Formula  Space group  Theory  Volume of the conventional unit cell (hexagonal axes, Z = 3) [Å³]
LiNbF6 (lithium niobium fluoride)  No. 148  r2SCAN  319.9